Calculated properties

DFT-r2SCAN gives Mn2RhS4 [P4122] a convex hull distance ΔE_hull of 30 meV atom⁻¹, a cohesive energy per atom of 4.24 eV per atom and a D_calc of 4.43 g/cc.
DFT-r2SCAN predicts that Sr2GdBiO6 [P21/c] has a Sr RMS displacement per axis at 0 K of 0.042 angstrom, a Gd RMS displacement per axis at 0 K of 0.030 angstrom, a Bi RMS displacement per axis at 0 K of 0.026 angstrom and an O RMS displacement per axis at 0 K of 0.061 angstrom.
DFT-PBEsol predicts that Hf4GaAlC2 [P-6m2] has a formation energy of -0.77 eV per atom.
r²SCAN+rVV10 predicts that BaGeO3 (001)/AlTaO4 (001) has a W_sep of 1.28 J/m2, a shortest interfacial contact distance of 2.16 angstrom and an interface dipole potential step ΔV of -3.02 eV.
r²SCAN+SOC predicts that electron carriers in Sr4SeS3 [P4/mmm] has a maximum PF/τ at 300 K of 10 ×10¹⁰ W/(m K² s), a maximum PF/τ at 600 K of 29 ×10¹⁰ W/(m K² s) and a maximum PF/τ at 900 K of 50 ×10¹⁰ W/(m K² s).
r²SCAN+rVV10 gives C10H5F5Fe [P21/m] (remark: elastically unstable) an elastic tensor component C46 of 0.7 GPa.
r²SCAN shifted to the HSE06 gap predicts that Rb2KHfOF5 [I4mm] has a long-wavelength index of refraction of 1.50, an ε_inf of 2.24, a refractive index at 589 nm of 1.51, a long-wavelength refractive-index anisotropy of 0.062, a birefringence Δn at 589 nm of 0.066 and an Abbe no. of 70.
r²SCAN+rVV10 gives Rh (110)/CdTe (110) (remark: this method failed a lab check: work of separation) a W_sep of 2.31 J/m2.
DFT-r2SCAN predicts that Cu3Au2Sn [C2/m] has a volume of 15.6 A^3/atom.
DFT-HSE06 gives C18H38FeN14Ni [P-1] a computed bandgap of 5.24 eV.
DFT-r2SCAN gives niobium digermanide [P6222] a smallest zone-centre mode Grüneisen parameter γ_i (ω > 50 cm⁻¹) of 0.73, a mode Grüneisen parameter γ_i for the highest zone-centre optical mode of 1.67, a pressure coefficient of the highest zone-center phonon frequency of 2.83 cm⁻¹ per GPa, an ω_max(Γ) without LO-TO splitting of 259 cm⁻¹, a dω/dP of the highest Raman-active mode of 2.82 cm⁻¹ per GPa and a bulk modulus from hydrostatic compression of 153 GPa.
DFT-r2SCAN predicts that Hf2Ir5Ge [Pbam] has a DOS(E_F) (with SOC) of 0.35 per eV per atom.
DFT-r2SCAN gives Ca2In6Sn [P-3m1] (remark: elastically unstable) an elastic tensor component C11 of 53.6 GPa, an elastic tensor component C12 of 44.1 GPa, an elastic tensor component C13 of 33.1 GPa, an elastic tensor component C33 of 66.4 GPa, an elastic tensor component C44 of 8.7 GPa and an elastic tensor component C14 of -7.0 GPa.
PET-MAD-S 1.6 (machine-learned potential) predicts that Mg3ZnO4 [P3m1] (+2% uniaxial strain along [0001]) has a strain energy of 2.633 meV atom⁻¹ and a uniaxial stress σ (positive in tension) of 3.564 GPa.
DFT-r2SCAN gives Os5As4S6 [P21/c] a D_calc of 9.77 g/cc, a decomposition energy (negative if stable) of 51 meV atom⁻¹ and a cohesive energy per atom of 5.05 eV per atom.
DFT-r2SCAN gives K2HgZnF6 [Fm-3m] a convex hull distance ΔE_hull of 25 meV atom⁻¹, a cohesive energy per atom of 3.37 eV per atom, a D_calc of 4.87 g/cc and a SOC-corrected formation energy of -2.475 eV per atom.
DFT-PBEsol predicts that W3Ge [Pm-3n] has a volume of 15.1 A^3/atom.
r²SCAN+SOC predicts that 6H-Ba3LuRu2O9 has a MAE per unit volume of -3.41 MJ/m³ and a MCA energy of -2.3 meV per magnetic atom.
DFT-r2SCAN predicts that La4Ir3 [C2/m] has a bulk modulus K of 63 GPa.
r²SCAN+rVV10 gives Rb2SnAs2S6 [P-3] an electron DOS effective mass of 0.56 m0, a conduction band effective density of states N_c at 300 K of 1.1e+19 cm⁻³, a gap to the next-higher conduction band of 1.42 eV, a hole eff. mass of 2.5 m0, a valence-band density-of-states effective mass of 7.4 m0 and an effective DOS N_v (T = 300 K) of 5.1e+20 cm⁻³.
r²SCAN+U+rVV10 gives MoF5 [C2/m] an elastic shear modulus of 13.8 GPa, a Young's modulus E of 33.0 GPa, a transverse contraction ratio of 0.19, a D_calc of 3.96 g/cc, a K of 17.0 GPa and a universal anisotropy of 0.62. As measured, it has a density of 3.5 g/cm³ (monoclinic, 298 K).
DFT-r2SCAN predicts that Zn_{C}^× in V4ZnC2S [P-6m2] (32-atom cell) has an electronic density of states near the Fermi level (within about 0.4 eV) of 0.602 states/eV per atom.
r²SCAN+rVV10 shifted to the HSE06 gap predicts that C2H8Cl5Hg2N [P21/c] has a direct absorption edge (α = 1 μm⁻¹) of 4.12 eV, a computed blueshift of the absorption onset from the bandgap of 0.34 eV, a direct absorption edge (α = 10 μm⁻¹) of 4.81 eV, a 589 nm absorption coefficient due to k-conserving transitions of 0.00 per μm and a photovoltaic efficiency limit of a 0.5 μm film from direct optical transitions of 0.0 %.
SCAN0 gives YSc2InN4 [Pmm2] (+2% biaxial strain in the (010) plane) a computed bandgap of 2.74 eV.